Computed values

* Hf$_2$Nb$_2$O$_9$ (space group R$\bar{3}$m): PBE mean atomic volume 24.6 Å³ per atom